- triclinic Cs₂RbPa₃S₈ (P1): r2SCAN+rVV10 distance to the convex hull 107 meV atom⁻¹, atomization energy per atom 5.14 eV per atom, DOS(E_F) 0.32 per eV per atom, unenhanced Sommerfeld coefficient γ 10.6 mJ/(mol K²), mass density 4.49 g/cm^3, formation energy E_f calculated with spin–orbit coupling (SOC) -1.750 eV per atom
- tetragonal Nb₆VRu (I4/mmm): DFT (r2SCAN) distance to the convex hull 32 meV atom⁻¹, atomization energy per atom 6.32 eV per atom, DOS(E_F) 0.77 per eV per atom, unenhanced Sommerfeld coefficient γ 14.48 mJ/(mol K²), mass density 8.75 g/cm^3
- La2Ag3ZnSn4 (P-4m2): DFT (r2SCAN) distance to the convex hull 25 meV atom⁻¹, atomization energy per atom 3.56 eV per atom, DOS(E_F) 0.28 per eV per atom, unenhanced Sommerfeld coefficient γ 6.7 mJ/(mol K²), mass density 7.79 g/cm^3, formation energy E_f calculated with spin–orbit coupling (SOC) -0.460 eV per atom
- orthorhombic Sr₈Au₃In₄N₅ (Immm): DFT (r2SCAN) distance to the convex hull 69 meV atom⁻¹, atomization energy per atom 3.55 eV per atom, DOS(E_F) 0.15 per eV per atom, unenhanced Sommerfeld coefficient γ 7.2 mJ/(mol K²), mass density 6.37 g/cm^3, formation energy E_f calculated with spin–orbit coupling (SOC) -0.644 eV per atom